Zn2SnGeN4 in P-42m; r2SCAN meta-GGA; volume of the conventional unit cell (8 atoms) 98.64 Å³; volume per atom 12.33 Å³
Nb5In3 in Cmmm; r2SCAN meta-GGA; unit cell volume (16 atoms) 305.7 Å³; volume per atom 19.11 Å³
KCuO in I4/mmm; r2SCAN+rVV10; unit cell volume (Z = 8) 458.9 Å³
HfNbMo2 in Pm; r2SCAN meta-GGA; conventional cell volume (Z = 1) 69.77 Å³